Calculations on AlSiP₃ (space group Pnma, No. 62) with r2SCAN meta-GGA yield a constant-volume heat capacity at 50 K of 10.5 J/(mol K), a constant-volume heat capacity at 100 K of 40.5 J/(mol K), a constant-volume heat capacity at 200 K of 83.5 J/(mol K), a constant-volume heat capacity at 298 K of 102.5 J/(mol K), a constant-volume heat capacity at 600 K of 118.5 J/(mol K) and a constant-volume heat capacity at 1000 K of 122.5 J/(mol K). Calculations on AlSiS₃ (space group P3̄1m, No. 162) with r2SCAN+rVV10 yield a constant-volume heat capacity at 50 K of 13.0 J/(mol K), a constant-volume heat capacity at 100 K of 45.5 J/(mol K), a constant-volume heat capacity at 200 K of 87.0 J/(mol K), a constant-volume heat capacity at 298 K of 104.0 J/(mol K), a constant-volume heat capacity at 600 K of 118.5 J/(mol K) and a constant-volume heat capacity at 1000 K of 122.5 J/(mol K). Calculations on Nb₄Ni₂N (space group Fd3̄m, No. 227) with r2SCAN meta-GGA yield a constant-volume heat capacity at 50 K of 28.0 J/(mol K), a constant-volume heat capacity at 100 K of 86.1 J/(mol K), a constant-volume heat capacity at 200 K of 135.1 J/(mol K), a constant-volume heat capacity at 298 K of 153.3 J/(mol K), a constant-volume heat capacity at 600 K of 168.7 J/(mol K) and a constant-volume heat capacity at 1000 K of 172.2 J/(mol K). With r2SCAN+rVV10, we obtain for Rb6AuI3Br2 (space group C2/m) a constant-volume heat capacity at 50 K of 223 J/(mol K), a constant-volume heat capacity at 100 K of 276 J/(mol K), a constant-volume heat capacity at 200 K of 293 J/(mol K), a constant-volume heat capacity at 298 K of 296 J/(mol K), a constant-volume heat capacity at 600 K of 299 J/(mol K) and a constant-volume heat capacity at 1000 K of 299 J/(mol K). Calculations on FrRb₂Au₃Sb₂ (space group R3̄m, No. 166) with r2SCAN+rVV10 yield a constant-volume heat capacity at 50 K of 137.6 J/(mol K), a constant-volume heat capacity at 100 K of 176.0 J/(mol K), a constant-volume heat capacity at 200 K of 192.8 J/(mol K), a constant-volume heat capacity at 298 K of 196.8 J/(mol K), a constant-volume heat capacity at 600 K of 198.4 J/(mol K) and a constant-volume heat capacity at 1000 K of 199.2 J/(mol K). With r2SCAN+U, we obtain for Mn₇F₁₆ (space group R3̄, No. 148) a constant-volume heat capacity at 50 K of 99 J/(mol K), a constant-volume heat capacity at 100 K of 251 J/(mol K), a constant-volume heat capacity at 200 K of 428 J/(mol K), a constant-volume heat capacity at 298 K of 497 J/(mol K), a constant-volume heat capacity at 600 K of 552 J/(mol K) and a constant-volume heat capacity at 1000 K of 566 J/(mol K). Calculations on Cr₃B₄ (space group Immm, No. 71) with r2SCAN meta-GGA yield a constant-volume heat capacity at 50 K of 4.9 J/(mol K), a constant-volume heat capacity at 100 K of 31.5 J/(mol K), a constant-volume heat capacity at 200 K of 81.2 J/(mol K), a constant-volume heat capacity at 298 K of 114.1 J/(mol K), a constant-volume heat capacity at 600 K of 154.0 J/(mol K) and a constant-volume heat capacity at 1000 K of 166.6 J/(mol K). Calculations on Ba3MgRhO6 (space group R-3c) with r2SCAN meta-GGA yield a constant-volume heat capacity at 50 K of 50 J/(mol K), a constant-volume heat capacity at 100 K of 116 J/(mol K), a constant-volume heat capacity at 200 K of 196 J/(mol K), a constant-volume heat capacity at 298 K of 231 J/(mol K), a constant-volume heat capacity at 600 K of 262 J/(mol K) and a constant-volume heat capacity at 1000 K of 270 J/(mol K). With r2SCAN meta-GGA, we obtain for TlNbB₂O₆ (space group Pna2₁, No. 33) a constant-volume heat capacity at 50 K of 45 J/(mol K), a constant-volume heat capacity at 100 K of 82 J/(mol K), a constant-volume heat capacity at 200 K of 131 J/(mol K), a constant-volume heat capacity at 298 K of 162 J/(mol K), a constant-volume heat capacity at 600 K of 211 J/(mol K) and a constant-volume heat capacity at 1000 K of 233 J/(mol K). With r2SCAN meta-GGA, we obtain for ScCo2Sn (space group Fm-3m) a constant-volume heat capacity at 50 K of 18.8 J/(mol K), a constant-volume heat capacity at 100 K of 56.8 J/(mol K), a constant-volume heat capacity at 200 K of 85.2 J/(mol K), a constant-volume heat capacity at 298 K of 92.8 J/(mol K), a constant-volume heat capacity at 600 K of 98.0 J/(mol K) and a constant-volume heat capacity at 1000 K of 99.2 J/(mol K). Calculations on Mg₂ZnO₃ (space group Cmc2₁, No. 36) with r2SCAN meta-GGA yield a constant-volume heat capacity at 50 K of 12.6 J/(mol K), a constant-volume heat capacity at 100 K of 38.4 J/(mol K), a constant-volume heat capacity at 200 K of 84.6 J/(mol K), a constant-volume heat capacity at 298 K of 111.6 J/(mol K), a constant-volume heat capacity at 600 K of 138.0 J/(mol K) and a constant-volume heat capacity at 1000 K of 145.2 J/(mol K). Calculations on Cs2LiGaF6 (space group P-3m1) with r2SCAN meta-GGA yield a constant-volume heat capacity at 50 K of 69 J/(mol K), a constant-volume heat capacity at 100 K of 125 J/(mol K), a constant-volume heat capacity at 200 K of 190 J/(mol K), a constant-volume heat capacity at 298 K of 217 J/(mol K), a constant-volume heat capacity at 600 K of 240 J/(mol K) and a constant-volume heat capacity at 1000 K of 246 J/(mol K). Calculations on Ba₂V₃O₉ (space group P2₁, No. 4) with r2SCAN+U yield a constant-volume heat capacity at 50 K of 62 J/(mol K), a constant-volume heat capacity at 100 K of 132 J/(mol K), a constant-volume heat capacity at 200 K of 217 J/(mol K), a constant-volume heat capacity at 298 K of 263 J/(mol K), a constant-volume heat capacity at 600 K of 319 J/(mol K) and a constant-volume heat capacity at 1000 K of 337 J/(mol K). With r2SCAN+U+rVV10, we obtain for Co(H2PO4)2·2H2O (space group P21/c) a constant-volume heat capacity at 50 K of 44 J/(mol K), a constant-volume heat capacity at 100 K of 103 J/(mol K), a constant-volume heat capacity at 200 K of 191 J/(mol K), a constant-volume heat capacity at 298 K of 256 J/(mol K), a constant-volume heat capacity at 600 K of 370 J/(mol K) and a constant-volume heat capacity at 1000 K of 435 J/(mol K). With r2SCAN meta-GGA, we obtain for FeSi-type ruthenium monosilicide (RuSi) a constant-volume heat capacity at 50 K of 5.0 J/(mol K), a constant-volume heat capacity at 100 K of 18.8 J/(mol K), a constant-volume heat capacity at 200 K of 36.2 J/(mol K), a constant-volume heat capacity at 298 K of 42.8 J/(mol K), a constant-volume heat capacity at 600 K of 48.0 J/(mol K) and a constant-volume heat capacity at 1000 K of 49.2 J/(mol K). With r2SCAN meta-GGA, we obtain for orthorhombic NaTaO3 (space group Pnma) a constant-volume heat capacity at 50 K of 17.0 J/(mol K), a constant-volume heat capacity at 100 K of 47.0 J/(mol K), a constant-volume heat capacity at 200 K of 82.5 J/(mol K), a constant-volume heat capacity at 298 K of 99.5 J/(mol K), a constant-volume heat capacity at 600 K of 116.5 J/(mol K) and a constant-volume heat capacity at 1000 K of 121.5 J/(mol K).